Task: estimate the HSE06 result for Sc2GeTe (space group R3m).
Answer: lowest Γ-point phonon frequency excluding acoustic modes (imaginary reported as negative) 110.4 cm^-1

Q: What does PBEsol give for Ti2NbC2Si (space group P63mc, #186)?
A: The lowest Γ-point phonon frequency excluding acoustic modes (imaginary reported as negative) is 85.87 cm^-1, the phonon contribution to the basal-plane electrical resistivity at 300 K is 14.15 micro-ohm cm, the phonon-limited electrical resistivity ρc at 300 K is 29.06 micro-ohm cm, the EPC constant λ is 0.268 and the electron mean free path at 300 K is 11.06 nm.

Q: What does PBEsol give for NaGeN (space group P63mc, #186)?
A: The lowest Γ-point phonon frequency excluding acoustic modes (imaginary reported as negative) is 56.47 cm^-1, the mean phonon thermal conductivity κph at a temperature of 300 K is 20.65 W/(m K), the κL perpendicular to c at 300 K is 28.48 W/(m K), the κL along the c axis at 300 K is 5.009 W/(m K) and the average lattice thermal conductivity of the isotopically pure crystal at 300 K is 24.01 W/(m K).

Task: estimate the HSE06 result for Cs2Sn2Cl5I (space group Amm2) (+2% biaxial strain in the (001) plane, other dimensions held).
Answer: lowest Γ-point phonon frequency excluding acoustic modes (imaginary reported as negative) -118.1 cm^-1

Task: estimate the SevenNet-0 (machine-learned potential) result for AlCu (space group P6/mmm, #191).
Answer: lowest Γ-point phonon frequency excluding acoustic modes (imaginary reported as negative) -94.37 cm^-1

Task: estimate the HSE06 result for ScNiPdIn (space group F-43m, #216).
Answer: lowest Γ-point phonon frequency excluding acoustic modes (imaginary reported as negative) 95.71 cm^-1

Task: estimate the optB88-vdW result for NiAs-type NbS (ε_[1-100] = +2%, uniaxial).
Answer: lowest Γ-point phonon frequency excluding acoustic modes (imaginary reported as negative) 138.6 cm^-1

Task: estimate the r2SCAN result for CoNi5 (space group P-62m, #189).
Answer: lowest Γ-point phonon frequency excluding acoustic modes (imaginary reported as negative) 136.5 cm^-1